r2SCAN shifted to the HSE06 gap predicts that ScSeS (C2/m) has a RI at 589 nm (vibration direction 10° from a) of 3.05, a refractive index nb at 589 nm of 3.18 and a refractive index at 589 nm nearly normal to the ab plane of 3.93. r2SCAN shifted to the HSE06 gap gives CaB2S4 (Pbcn) a refractive index na at 589 nm of 2.55, a refractive index nb at 589 nm of 2.42 and a refractive index nc at 589 nm of 1.98. r2SCAN+rVV10 shifted to the HSE06 gap predicts that PbC₁₂N₄H₁₀Cl₂ (P-1) has a RI at 589 nm (vibration direction 37° from a) of 1.67, a 589 nm refractive index along an indicatrix axis inclined at 36° to b of 1.94 and a refractive index n for 589 nm light polarised at 35° to the c axis of 2.34. r2SCAN+rVV10 shifted to the HSE06 gap gives C₅H₉N₃S (P-1) a refractive index n for 589 nm light polarised at 45° to the c axis of 1.57, a RI at 589 nm (vibration direction 25° from a) of 1.81 and a 589 nm refractive index along an indicatrix axis inclined at 28° to b of 2.52. r2SCAN+rVV10 shifted to the HSE06 gap gives RbNaAsS₃ (C2/m) a RI at 589 nm (vibration direction 5° from a) of 2.12, a refractive index nb at 589 nm of 2.19 and a refractive index at 589 nm nearly normal to the ab plane of 2.35. Experiment gives FeSi2 (Cmce) a refractive index of 5.6 (β). r2SCAN shifted to the HSE06 gap gives β-iron disilicide a refractive index na at 589 nm of 6.15, a refractive index nb at 589 nm of 5.93 and a refractive index nc at 589 nm of 5.84. r2SCAN+rVV10 shifted to the HSE06 gap gives C₁₈H₄₆Cl₂N₂O₂Si₂ (P-1) a 589 nm refractive index along an indicatrix axis inclined at 24° to b of 1.59, a RI at 589 nm (vibration direction 20° from a) of 1.60 and a refractive index n for 589 nm light polarised at 28° to the c axis of 1.61. r2SCAN shifted to the HSE06 gap gives AlZrSbO₆ (P4₂nm) an index of refraction at 589 nm for light polarized perpendicular to the c-axis of 1.93 and a refractive index nc at 589 nm of 2.04.